Calculated properties

Task: estimate the DFT-PBE result for Al3PAsSb (P3m1).
Answer: unit-cell volume 148.1 Å³ and number of formula units Z 1

Task: estimate the r2SCAN+rVV10 result for BiSc3Te2 (Cmcm).
Answer: unit-cell volume 625.7 Å³ and number of formula units Z 4

Task: estimate the MACE-MPA-0 (machine-learned potential) result for Ni2CoAl3 (P3m1).
Answer: conventional cell volume 76.72 Å³, number of formula units Z 1 and volume per atom 12.79 Å³

Task: estimate the DFT-PBE result for Mg3PAs (Cmme).
Answer: conventional cell volume (20 atoms) 467.0 Å³

Q: What does DFT-PBEsol give for Y2Al3B3N8 (Pm)?
A: The cell volume V (Z = 1) is 162.4 Å³.

Q: What does DFT-HSE06 give for Al4GeO8 (Cmm2)?
A: The unit-cell volume (Z = 2) is 238.2 Å³.

Task: estimate the DFT-r2SCAN result for Y2Rh3In (P-3m1).
Answer: cell volume V (12 atoms) 223.4 Å³ and volume per atom 18.62 Å³

Task: estimate the DFT-r2SCAN result for Cs2Sn2Te3 (I2_13).
Answer: cell volume (28 atoms) 1591 Å³

Task: estimate the DFT (LDA) result for LaFe2Ge (P6_3/mmc).
Answer: unit cell volume (8 atoms) 142.1 Å³

Q: What does DFT-r2SCAN give for Ti3Nb2Ge3 (I4/m)?
A: The unit cell volume is 515.5 Å³ and the number of formula units Z is 4.

Q: What does DFT-r2SCAN give for KSb(SO4)2 (P2_1/c)?
A: The volume of the unit cell (48 atoms) is 688.8 Å³ and the volume per atom is 14.35 Å³.

Q: What does DFT-r2SCAN give for NbCu3Al (Cmcm)?
A: The cell volume is 268.9 Å³ and the number of formula units Z is 4.